Simulation summary

Pd2VTa [P4mm, #99] / DFT (r2SCAN) / volume 15.4 Å^3/atom